r²SCAN+D3(BJ) gives InGa4BSb6 (No. 156) a unit cell volume of 331.4 Å³ and a number of formula units Z of 1. r²SCAN+rVV10 gives Rb2AuBr5 (No. 107) a unit cell volume of 548.2 Å³ and a number of formula units Z of 2. LDA gives CaSnSSe (No. 25) a unit cell volume of 95.16 Å³ and a number of formula units Z of 1. PBEsol predicts that Nb3B2 (No. 127) has a unit cell volume (Z = 2) of 123.7 Å³. r²SCAN+rVV10 gives Ta3NbAs4S4 (No. 6) a unit cell volume (12 atoms) of 213.2 Å³. r2SCAN gives Ba3Ag2 (No. 139) a unit cell volume of 399.2 Å³ and a number of atoms in the cell of 10. PBEsol predicts that rocksalt VC has a unit cell volume (Z = 4) of 70.12 Å³. SevenNet-l3i5 (machine-learned potential) predicts that MgCu2SnSe3Te (Cm) has a unit cell volume (16 atoms) of 418.4 Å³ and a volume per atom of 26.15 Å³. r2SCAN gives CaInGa (No. 12) a unit cell volume of 289.1 Å³ and a number of formula units Z of 4. HSE06 predicts that Ba2MnH7 (No. 8) has a unit cell volume (20 atoms) of 261.3 Å³. SevenNet-0 (machine-learned potential) gives Cr2MnAs3 (No. 164) a unit cell volume (Z = 2) of 193.1 Å³ and a volume per atom of 16.09 Å³. r2SCAN gives Co3Ni3Rh2 (No. 59) a unit cell volume of 185.3 Å³, a number of formula units Z of 2 and a volume per atom of 11.58 Å³. r2SCAN gives MoCoSi (Pnma) a unit cell volume of 149.4 Å³ and a number of atoms in the cell of 12. r2SCAN predicts that La3Cu9Zn2 (No. 71) has a unit cell volume (28 atoms) of 481.6 Å³. r2SCAN predicts that K4In3GaP4 (No. 6) has a unit cell volume of 338.6 Å³ and a number of formula units Z of 1. PBEsol predicts that YNbFe4 (No. 216) has a unit cell volume (24 atoms) of 336.0 Å³. PBEsol gives Ruddlesden-Popper Ba2PbO4 (No. 139) a unit cell volume of 245.7 Å³ and a number of formula units Z of 2. PET-MAD-S 1.6 (machine-learned potential) gives HfTiNbSn (P4mm) a unit cell volume (Z = 1) of 78.50 Å³. r2SCAN gives Ba2TaN3 (No. 15) a unit cell volume (Z = 8) of 973.0 Å³. PBEsol predicts that Pb2Ti2O5 (No. 123) has a unit cell volume (Z = 1) of 122.5 Å³ and a volume per atom of 13.61 Å³. r²SCAN+rVV10 gives Sn4S3Se (No. 25) a unit cell volume (8 atoms) of 196.5 Å³. PBEsol gives ZrSi2O6 (No. 162) a unit cell volume of 85.06 Å³ and a number of formula units Z of 1. r2SCAN predicts that LaCoSn (P63/mmc) has a unit cell volume of 149.4 Å³ and a number of formula units Z of 2. HSE06 predicts that AgHg2AlS4 (No. 121) has a unit cell volume (16 atoms) of 378.2 Å³. r2SCAN predicts that RuO2 (I41/amd) has a unit cell volume (Z = 4) of 143.8 Å³ and a volume per atom of 11.98 Å³. r2SCAN predicts that ScZrInN (No. 186) has a unit cell volume (Z = 2) of 138.4 Å³ and a volume per atom of 17.30 Å³. r²SCAN+rVV10 gives Cs3As (No. 221) a unit cell volume (Z = 1) of 168.7 Å³. PBEsol gives TiMoN (I-4m2) a unit cell volume (12 atoms) of 140.2 Å³. PBEsol predicts that Pb3SnSeTe2S (No. 5) has a unit cell volume of 957.6 Å³ and a number of formula units Z of 4. PET-OMat-S (machine-learned potential) gives Mg2Zn2Se3Te (P3m1) a unit cell volume of 215.3 Å³, a number of atoms in the cell of 8 and a volume per atom of 26.91 Å³. PBE predicts that Mn2PBr (No. 166) has a unit cell volume (hexagonal axes) of 226.0 Å³ and a number of formula units Z of 3. r²SCAN+D3(BJ) gives C6H6N2OS2 (No. 4) a unit cell volume of 381.3 Å³ and a number of atoms in the cell of 34.